DFT results

| Formula | Space group | Case | Functional | Result |
|---|---|---|---|---|
| stillwellite-type CaBPO5 | - | - | DFT-r2SCAN | elastic stiffness constant C11 199 GPa; elastic stiffness constant C12 77.1 GPa; elastic stiffness constant C13 45.1 GPa; elastic stiffness constant C33 230 GPa; elastic stiffness constant C44 47.0 GPa; elastic stiffness constant C14 -2.9 GPa |
| Tl3Pu2ZrTe6 | C2/m | - | r2SCAN+rVV10 | magnitude of ms(Pu) with SOC 4.92 Bohr magnetons; magnitude of ms(Zr) with SOC 0.33 Bohr magnetons; total spin magnetization with SOC 10.70 μB per formula unit |
| IrFeRbO6 | #5 | - | r2SCAN+U | magnitude of ms(Fe) with SOC 3.19 Bohr magnetons; magnitude of ms(Ir) with SOC 0.57 Bohr magnetons; total spin magnetization with SOC 2.09 μB per formula unit |
| Co4K2AsTe3 | #38 | - | DFT-r2SCAN | largest local moment 1.93 Bohr magnetons; magnetisation μ0M 0.00 T; absolute value of the spin polarization at EF 0.00 %; energy by which FM order is favored over the best competing order -13 meV per magnetic atom |
| GaN/Al0.3125Ga0.6875N on GaN(0001) | - | - | HSE06 + spin-orbit coupling | band offset CBM(Al0.3125Ga0.6875N) − CBM(GaN) 0.332 eV; calculated Eg(GaN) 3.223 eV; calculated Eg(Al0.3125Ga0.6875N) 3.795 eV |
| GaAl3N4 | Pmn21 | Fe on Ga's site | r2SCAN with HSE06 band edges | unpaired electron number in the q = +2 state 3; unpaired electron number in the q = +1 state 4; unpaired electron number in the q = 0 state 5; unpaired electron number in the q = -1 state 4 |
| Sn2Ge2SeTe3 | #8 | sheared by +1.5% between the [010] and [001] axes | DFT-PBEsol | total energy per atom referenced to zero strain 0.673 meV/atom; shearing stress 0.521 GPa |
| NbHfC | #69 | - | optB88-vdW | calculated band gap 0.00 eV |